Q: What does r2SCAN+rVV10 give for C16H20Co3N14O12 (P-1)?
A: The hole effective mass parallel to the layers is 12 m_e, the hole density-of-states effective mass is 8.9 m_e, the 300 K effective density of valence-band states N_V is 6.6e+20 cm^-3, the ΔE to next VB (same spin) is 0.00 eV and the separation of the valence-band edges of the two spin channels is 0.31 eV.

Task: estimate the r2SCAN+U+rVV10 result for V₃BrCl₇ (Cm, monoclinic).
Answer: hole effective mass parallel to the layers 8.1 m_e, hole density-of-states effective mass 8.9 m_e, 300 K effective density of valence-band states N_V 6.7e+20 cm^-3, ΔE to next VB (same spin) 0.33 eV and separation of the valence-band edges of the two spin channels 1.99 eV

Task: estimate the r2SCAN+rVV10 result for PuB2O6 (C2).
Answer: hole effective mass parallel to the layers 3.2 m_e, hole density-of-states effective mass 6.7 m_e, 300 K effective density of valence-band states N_V 4.4e+20 cm^-3, ΔE to next VB (same spin) 0.12 eV and separation of the valence-band edges of the two spin channels 0.57 eV

Task: estimate the r2SCAN+rVV10 result for EuSnI₄ (P2/m, monoclinic).
Answer: hole effective mass parallel to the layers 18 m_e, hole density-of-states effective mass 16 m_e, 300 K effective density of valence-band states N_V 1.6e+21 cm^-3, ΔE to next VB (same spin) 0.00 eV and separation of the valence-band edges of the two spin channels 1.90 eV